Simulation summary

K4Y3UTe8 (#166) by r2SCAN+rVV10 shifted to the HSE06 gap => theoretical absorption threshold measured from the band-gap energy 0.02 eV, photon energy at which the direct absorption coefficient reaches 10 μm⁻¹ 3.52 eV, direct contribution to the absorption coefficient at 589 nm 2.3 per μm, ideal solar conversion efficiency of a 0.5 micron thick PV cell without phonon-assisted absorption 28.6 %
CuSnBr3 (#12) by r2SCAN+rVV10 shifted to the HSE06 gap => theoretical absorption threshold measured from the band-gap energy 0.51 eV, photon energy at which the direct absorption coefficient reaches 10 μm⁻¹ 3.63 eV, direct contribution to the absorption coefficient at 589 nm 0.00 per μm, ideal solar conversion efficiency of a 0.5 micron thick PV cell without phonon-assisted absorption 4.9 %
K3Tl2InO6 (C2/m) by r2SCAN shifted to the HSE06 gap => theoretical absorption threshold measured from the band-gap energy 0.59 eV, photon energy at which the direct absorption coefficient reaches 10 μm⁻¹ 3.56 eV, direct contribution to the absorption coefficient at 589 nm 0.00 per μm, ideal solar conversion efficiency of a 0.5 micron thick PV cell without phonon-assisted absorption 5.3 %
Cs5CuBi2 (R-3m) by r2SCAN+rVV10 shifted to the HSE06 gap => theoretical absorption threshold measured from the band-gap energy 0.59 eV, photon energy at which the direct absorption coefficient reaches 10 μm⁻¹ 1.93 eV, direct contribution to the absorption coefficient at 589 nm 16 per μm, ideal solar conversion efficiency of a 0.5 micron thick PV cell without phonon-assisted absorption 16.9 %